Computed values

We ran r²SCAN+rVV10 on TiSi$_{2}$(111) [Fddd] deposited on AlInP$_{2}$(100) [zincblende (110)] (remark: this method failed a lab check: work of separation) and found that its work of separation per unit area is 1.23 J/m².
When PdAgAl2 (P4/mmm) is calculated with DFT-r2SCAN, the resistivity–mean free path product along the worst axis is 13.0 ×10⁻¹⁶ Ω m².
When monoclinic C$_{4}$H$_{8}$Cl$_{2}$CuN$_{2}$O$_{4}$ (C2/c) is calculated with r²SCAN+rVV10, the net spin moment is 0.00 Bohr magnetons per atom.
When tetragonal Ni$_{2}$ScB$_{2}$ (I4/mmm) is calculated with DFT-r2SCAN, the bulk modulus B$_{0}$ is 216 GPa.
When monoclinic Ag$_{2}$BaSiSe$_{2}$S$_{2}$ (C2) is calculated with r²SCAN+rVV10 and r²SCAN, the C$_{11}$ is 89.2 GPa, the C$_{12}$ is 29.7 GPa, the C$_{13}$ is 36.7 GPa, the C$_{22}$ is 57.2 GPa, the C$_{23}$ is 32.6 GPa and the C$_{33}$ is 88.6 GPa.
We ran r²SCAN + spin-orbit coupling on monoclinic IrRhHf$_{2}$As$_{2}$ (Pm) and found that its r²SCAN energy gap with spin-orbit interaction is 0.16 eV.
We ran PET-OMAD-S (machine-learned potential) on tetragonal YSc$_{6}$N$_{7}$ (I4/mmm) and found that its bulk modulus B$_{0}$ is 194 GPa.
When monoclinic FeTlCl$_{3}$ (C2/m) is calculated with r²SCAN+U+rVV10, the formation energy per atom is -1.15 eV per atom.
When the AlAs/AlAs$_{0.625}$Sb$_{0.375}$ heterojunction, pseudomorphic on AlAs$_{0.625}$Sb$_{0.375}$(001) is calculated with HSE06 + spin-orbit coupling, the conduction band offset (AlAs$_{0.625}$Sb$_{0.375}$ relative to AlAs) is 0.219 eV, the valence band offset (AlAs relative to AlAs$_{0.625}$Sb$_{0.375}$) is -0.349 eV, the theoretical band gap E$_{g}$ of AlAs is 1.689 eV and the theoretical band gap E$_{g}$ of AlAs$_{0.625}$Sb$_{0.375}$ is 1.559 eV.
We ran DFT-r2SCAN on SrAg2Ga3 (Cmcm) and found that its V$_{zz}$(Sr) is 2.61 ×10²¹ V/m², its electric field gradient asymmetry η at the strontium nucleus is 0.91, its magnitude of C$_{Q}$(Sr) is 19.2 MHz, its position of the highest-frequency peak in the strontium NQR spectrum is 2.98 MHz, its V$_{zz}$(Ag) is 3.41 ×10²¹ V/m² and its electric field gradient asymmetry η at the silver nucleus is 0.73.
We ran r²SCAN with HSE06 band edges on a silver-on-gallium antisite defect in orthorhombic GaAgS$_{2}$ (at the allowed chemical potentials that minimize its formation energy) and found that its ΔH$_{f}$ (E$_{F}$ = E$_{VBM}$ + E$_{g}$/2) is 0.97 eV.
We ran r²SCAN+rVV10 on Fd-3m LuIr2(111) on Fm-3m Cu(111), fit 2 and found that its work of separation per unit area is 3.62 J/m², its minimum distance across the interface d$_{min}$ is 2.56 Å and its contact potential across the interface is 0.551 eV.
When SrGa4O7 (C2/c) is calculated with DFT-r2SCAN, the electronic contribution to the dielectric constant is 3.11, the vibrational part of the static dielectric constant is 6.35, the refraction index is 1.76, the optical birefringence is 0.039, the reflectance in the transparent region below the gap is 0.076 and the electronic contribution to the polarizability is 16.8 Å³ per formula unit.
We ran DFT-HSE06 on iodine substituting for tellurium in trigonal CaBa$_{2}$Te$_{3}$ (P$\bar{3}$m1) (Wyckoff position 2d (1/3, 2/3, 0.86)) and found that its transition level ε(+1/0) measured from the VBM is 2.14 eV and its transition level ε(+1/0) measured down from the CBM is 0.04 eV.
When Cs3Dy3HfS8 (R-3m) is calculated with r²SCAN+rVV10 (remark: 4f levels left out), the E_above_hull is 0.0 meV per atom, the crystal density is 4.99 g/cm³ and the ΔE$_{f}$ with SOC is -2.111 eV per atom.
When Hf4TiSe8Te2 (P3m1) is calculated with DFT-HSE06, the N(E) within ~0.4 eV of E$_{F}$ is 0.174 states/eV per atom.